Simulation summary

At the r2SCAN level, KAlO2 [I-42d, no. 122] (species: K) shows an energy to give off solid K of 2.92 eV per K atom and a mass of potassium liberated in step 1 relative to initial sample mass of 36.2 %.